First-principles data

r²SCAN+rVV10 with HSE06 band edges predicts that P-4m2 AlInAs2(112) [zincblende (110)] on F-43m InSb(110) has a valence-band offset (AlInAs₂ minus InSb) of -0.398 eV and a conduction-band offset (AlInAs₂ minus InSb) of 0.912 eV. r²SCAN+rVV10 with HSE06 band edges predicts that the Sr₃P₂O₈(0001)/BeAl₂O₄(100) interface has a valence-band offset (Sr₃P₂O₈ minus BeAl₂O₄) of -0.04 eV and a conduction-band offset (Sr₃P₂O₈ minus BeAl₂O₄) of -0.92 eV. r²SCAN+rVV10 with HSE06 band edges gives the Sc₂Se₃(001)/TlI(001) interface a valence-band offset (Sc₂Se₃ minus TlI) of 0.71 eV. r²SCAN+rVV10 with HSE06 band edges gives the InN(0001)A/rhombohedral InSe(0001) interface a valence-band offset (InN minus InSe) of -1.05 eV and a conduction-band offset (InN minus InSe) of -1.49 eV.